Simulation summary

formula; space group; case; functional; density of electronic states g(E) within roughly 0.2 eV on either side of the Fermi level [states/eV per atom]
V3Se2; I4/mmm; on the lattice of V3S2; DFT (LDA); 0.625